{"formula": "PbBiInCl6", "sg": "P-31c", "xc": "hybrid DFT (HSE06)", "calculated electronic band gap [eV]": 2.89}
{"formula": "Pb3Bi2Po2S4", "sg": "R-3m", "xc": "HSE06+D3", "calculated electronic band gap [eV]": 0.48}
{"formula": "YZnGa6", "sg": "Cmmm", "xc": "DFT (r2SCAN)", "calculated electronic band gap [eV]": 0.00}
{"formula": "Ba3SiGe2O9", "sg": "R-3m", "xc": "evGW@r2SCAN", "calculated electronic band gap [eV]": 4.66}
{"formula": "Ga3Se4", "sg": "Pnma", "xc": "r2SCAN+rVV10", "calculated electronic band gap [eV]": 0.63}
{"formula": "Ba2PtGa5", "sg": "Cmcm", "xc": "DFT (r2SCAN)", "calculated electronic band gap [eV]": 0.00}
{"formula": "orthorhombic GeTe", "xc": "hybrid DFT (HSE06)", "calculated electronic band gap [eV]": 0.58, "measured": "GeTe (R3m): optical gap 0.8 eV (crystalline, approximate absorption edge, probably Burstein-shifted above the true gap)"}
{"formula": "Tl3Ce3NpS8", "sg": "R-3m", "xc": "hybrid DFT (HSE06)", "calculated electronic band gap [eV]": 1.90}